Q: What does r²SCAN+rVV10 give for CdCuLiSiSe<sub>4</sub> (Pc)?
A: The cell volume V (Z = 2) is 368.5 Å³ and the volume per atom is 23.03 Å³.

Task: estimate the r²SCAN+rVV10 result for hexagonal zinc thioindate (P6<sub>3</sub>mc).
Answer: cell volume V (14 atoms) 318.1 Å³ and volume per atom 22.72 Å³